Computed values

1. hexagonal CrSi₂, Cr 2p core level, reference: chromium, in space group 229: r2SCAN binding energy from the valence band top 574.01 eV, binding energy shift -0.25 eV, initial state part of the shift -0.44 eV, screening part of the shift 0.19 eV
2. Ge15TaTe8Se8 (space group P1): r2SCAN energy of formation -0.1 eV/atom
3. HfTi₂Pd₄As₄ (space group Pm, No. 6): r²SCAN + spin-orbit coupling (remark: The undoped crystal's own electrons and holes change the coefficient by 10 μV/K or more up to 10²⁰ per cm³ at 300 K, up to 10²¹ at 600 K and up to 10²¹ at 900 K, and the second set's often at heavier doping and lower temperature too. Those values, of which some even have their sign reversed, hang on the overlap, and on giving electrons and holes the same relaxation time. r2SCAN can close a real gap. HSE06 gives these bands no gap) undoped Seebeck coefficient (300 K) -4 μV/K, undoped Seebeck coefficient (600 K) 12 μV/K, undoped Seebeck coefficient (900 K) 27 μV/K
4. HfTaNb₂ (space group Fm3̄m, No. 225): r2SCAN volume 19 Å³/atom
5. LaMg₃Ge₂ (space group C2/m, No. 12): r2SCAN states at the Fermi level per eV per atom of its element (La 5d) 0.96, states at the Fermi level per eV per atom of its element (La 4f) 0.11, states at the Fermi level per eV per atom of its element (Ge 4s) 0.047, states at the Fermi level per eV per atom of its element (Ge 4p) 0.23
6. AgCu₄F₇ (space group Imm2, No. 44): r2SCAN energy above hull 120 meV/atom, cohesive energy 3.53 eV/atom, density 5.49 g/cm³
7. Bi₂GaAlO₆ (space group P2₁/c, No. 14): r2SCAN electron mass (at 3° from the normal to the ab plane) 0.38 m_e, electron mass (along b) 0.62 m_e, electron mass (at 3° from a) 1.2 m_e
8. Ca₂AgZn (space group P2₁/m, No. 11): r2SCAN interband ε2 (0.5 eV) 68, interband ε2 (0.75 eV) 42, interband ε2 (1 eV) 23, interband ε2 (1.25 eV) 18, interband ε2 (1.5 eV) 13, interband ε2 (2 eV) 8.2
9. Cu₂In₂Te₃S (space group C2, No. 5), electrons: HSE06 + spin-orbit coupling Seebeck coefficient at 600 K (doping 1e+18 per cm³) -307 μV/K, Seebeck coefficient at 600 K (doping 1e+19 per cm³) -139 μV/K, Seebeck coefficient at 600 K (doping 1e+20 per cm³) -92 μV/K
10. Mg3NbRh4 (space group Pmmm): r2SCAN states at the Fermi level 0.38 per eV per atom
11. Ca₅MnN₅ (space group Pbcm, No. 57): r²SCAN shifted to the HSE06 gap theoretical onset above band gap 0.15 eV, onset of direct absorption at 10 per μm 2.53 eV, direct absorption at 589 nm 0.00 per μm, efficiency of an ideal solar cell 0.5 μm thick by direct absorption 14.5 %
12. CdAlBiTe (space group R3m, No. 160): r²SCAN and r²SCAN+rVV10 static permittivity 14
13. Ge₃Se₄O₂ (space group P1, No. 1): r2SCAN lowest optical phonon at the zone centre (negative if imaginary) 45.92 cm⁻¹, mean electronic relative permittivity 6.382, long-wavelength refractive index (mean over directions) 2.526
14. Ta₁₀Ga₆C (space group P3̄1m, No. 162), Pb(Ga), 1 of 12 replaced: HSE06 density of states within about 0.4 eV of the Fermi level 0.344 states/eV per atom
15. NbSbO4 (space group Pna21): r2SCAN electrons per atom (filled shells, Nb 4d) 2.5, band centre from the valence band top (filled shells, Nb 4d) -4.02 eV, electrons per atom (filled shells, Sb 5s) 1.6, band centre from the valence band top (filled shells, Sb 5s) -5.85 eV, electrons per atom (filled shells, Sb 5p) 1.4, band centre from the valence band top (filled shells, Sb 5p) -3.66 eV
16. Fr2NbSCl5 (space group I4mm): r²SCAN+rVV10 energy above hull 0.0 meV/atom, density 4.45 g/cm³, formation energy with spin-orbit coupling -1.905 eV/atom
17. Rb₃Ag₂CaF₉ (space group P3̄m1, No. 164): HSE06 theoretical band gap 0.8 eV
18. CaTiS₃ (space group Pnma, No. 62): r²SCAN + spin-orbit coupling (remark: The undoped crystal's own electrons and holes change the coefficient by 10 μV/K or more up to 10¹⁸ per cm³ at 600 K and up to 10¹⁹ at 900 K, and the second set's often at heavier doping and lower temperature too. Those values, of which some even have their sign reversed, hang on the gap, and on giving electrons and holes the same relaxation time. r2SCAN usually makes a gap too narrow. HSE06 gives these bands a gap of 1.00 eV) undoped conductivity over relaxation time (c, 300 K) 7.3e-05 ×10¹⁸ per Ω m s, undoped conductivity over relaxation time (c, 600 K) 0.040 ×10¹⁸ per Ω m s, undoped conductivity over relaxation time (c, 900 K) 0.43 ×10¹⁸ per Ω m s
19. alpha-TiNI, V(N): r²SCAN+rVV10 with HSE06 band edges (remark: further charges may be stable) zero phonon line (hole capture at charge +2) 0.29 eV, relaxation energy (hole capture at charge +2) 0.41 eV, mean phonon energy (hole capture at charge +2) 48 meV, lower bound on the Huang Rhys factor (hole capture at charge +2) 8.5, classical barrier to nonradiative capture (hole capture at charge +2) 0.01 eV
20. BaCaMnTe3 (space group Cmcm): r²SCAN+rVV10 mean electron mass 0.54 m_e
21. In₂GaN₃ (space group P3̄m1, No. 164), external pressure of 5 GPa: PET-MAD-S 1.6 (machine-learned potential) mean lattice thermal conductivity at 300 K 6.066 W/(m K), lattice thermal conductivity across the c axis at 300 K 5.697 W/(m K), lattice thermal conductivity along the c axis at 300 K 6.803 W/(m K), mean lattice thermal conductivity at 300 K with a single isotope of each element 6.077 W/(m K)
22. GaIn4P2As3 (space group R3m): SCAN+rVV10 (remark: doubtful: it includes the strain energy of another functional's geometry) energy of formation -0.3 eV/atom
23. MnInPuCl₆ (space group P3̄1c, No. 163): r²SCAN+U net moment 0.0 μB/atom
24. B-V2O5 (space group C2/c), gap: HSE06, wavelength: 248, thickness: 500: r²SCAN+U with independent particles and HSE06's gap, where absorption reaches 1 per μm (remark: by direct transitions alone, 0.20 eV above the indirect gap) photon energy at which absorption reaches 1 per μm 2.82 eV
25. HfSiO₄ (space group I4₁/amd, No. 141), Al(Si)-Y(Hf) associate: HSE06 metastable transition level above valence band (0/-1) 0.44 eV, metastable transition level below conduction band (0/-1) 6.80 eV
26. InGaCdO₄ (space group R3m, No. 160): AM05 theoretical smallest direct gap 0.676 eV
27. KCuGaBO₄ (space group I4̄, No. 82): HSE06 lowest optical phonon at the zone centre (negative if imaginary) 72.71 cm⁻¹
28. TlAg₂BiI₆ (space group R3, No. 146): r²SCAN+rVV10 mean Bader basin volume (Tl) 32.5 Å³, mean Bader basin volume (Ag) 21.3 Å³, mean Bader basin volume (Bi) 24.9 Å³, mean Bader basin volume (I) 45.4 Å³
29. Pd5Au2Zn2 (space group C2/m), (001) surface, 11.3 Å film: r2SCAN density of states within about 0.2 eV of the Fermi level 0.536 states/eV per atom
30. SrCoCuZn (space group R3m, No. 160), in the unit cell of SrPdCuZn: r2SCAN bulk modulus 40 GPa
31. Ca₃AgAl₃Si₂ (space group P6̄2m, No. 189): r2SCAN states at the Fermi level 0.19 per eV per atom
32. LaHfSbO₆ (space group P312, No. 149), (112̄0) in-plane biaxial strain of +0.5%: r2SCAN median energy of the optical transitions 9.401 eV, energy relative to the unstrained cell 0.325 meV/atom, mean in-plane stress, positive in tension 0.964 GPa